Simulation summary

CdSc3O (space group Pm-3m) | r2SCAN meta-GGA (remark: without LO-TO splitting) | highest-frequency Γ mode without LO–TO splitting: 453 cm-1
rhombohedral lithium iridium fluoride LiIrF₆ (space group R-3) | r2SCAN meta-GGA | K/G: 1.24 | speed of longitudinal sound waves: 2.89 km/s | shear sound velocity: 1.80 km/s | Debye sound velocity v_D: 1.98 km/s | Θ_D: 256 K | minimum lattice thermal conductivity κ_min: 0.68 W/mK